Simulation summary

With r2SCAN, we obtain for YRhCuSi2 (yttrium rhodium copper silicide) (I-4m2, No. 119) a partial DOS of Y 4d states at EF per eV and Y atom of 0.77, a partial DOS of Rh 4d states at EF per eV and Rh atom of 0.94, a partial DOS of Cu 3d states at EF per eV and Cu atom of 0.21 and a partial DOS of Si 3p states at EF per eV and Si atom of 0.38.

Calculations on RbAuTe (Pmma) with r²SCAN+rVV10 (remark: without LO-TO splitting) yield a maximum zone-center phonon frequency (no LO-TO splitting) of 202 cm⁻¹.

Calculations on Sr2CeS4 (Pbam) with r²SCAN+rVV10 yield a dNN(Ce–S) of 2.66 Å and a dNN(Sr–S) of 2.97 Å.

Calculations on a Se-on-S antisite in Cd4TeSeS2 (I-42m, No. 121) (Δμ at the growth limit of lowest defect ΔHf) with r²SCAN+rVV10 with HSE06 band edges yield an E_form (EF at midgap) of -0.02 eV.